Q: What does HISS+SOC give for hexagonal dinickel germanide [P-62m]?
A: The volume of the conventional unit cell is 103.7 Å³, the number of atoms in the cell is 9 and the volume per atom is 11.53 Å³.

Q: What does r2SCAN+rVV10 give for orthorhombic GePbS₂ [Pmc2₁]?
A: The volume of the conventional unit cell (Z = 2) is 185.0 Å³.